Simulation summary

La2Pd6Zn (P-3m1)
functional: DFT (r2SCAN)
energy above hull: 19 meV/atom
cohesive energy: 4.57 eV/atom
states at Fermi level: 0.26 per eV per atom
unenhanced Sommerfeld coefficient: 5.40 mJ/(mol K²)
density: 9.57 g/cm³